Calculations on VCr₄Al [P4/mmm] with DFT-r2SCAN yield a distance between nearest chromium atoms of 2.52 Å, a nearest-neighbour V–Cr distance of 2.60 Å and a nearest-neighbour Cr–Al distance of 2.64 Å.

With r2SCAN+rVV10, we obtain for C18H16ClN3O2 [P-1] a nearest-neighbour C–H distance of 1.08 Å, a nearest-neighbour C–O distance of 1.22 Å, a nearest-neighbour C–N distance of 1.32 Å, a distance between nearest nitrogen atoms of 1.33 Å, a distance between nearest carbon atoms of 1.38 Å and a nearest-neighbour C–Cl distance of 1.75 Å.

With DFT-r2SCAN, we obtain for HfMnRh₆ [P4/mmm] a distance between nearest rhodium atoms of 2.66 Å, a nearest-neighbour Mn–Rh distance of 2.69 Å and a nearest-neighbour Hf–Rh distance of 2.74 Å.

Calculations on phosgenite (lead chlorocarbonate) with DFT-r2SCAN yield a nearest-neighbour C–O distance of 1.28 Å, a nearest-neighbour Pb–O distance of 2.37 Å and a nearest-neighbour Pb–Cl distance of 3.04 Å.